CsCl-type RuSi (Pm-3m) / r2SCAN+rVV10 / bulk modulus B 287 GPa
CaSr2P4 (Fdd2, #43) / r2SCAN+rVV10 and r2SCAN / elastic modulus c44 33.0 GPa / elastic modulus c55 27.0 GPa / elastic modulus c66 32.8 GPa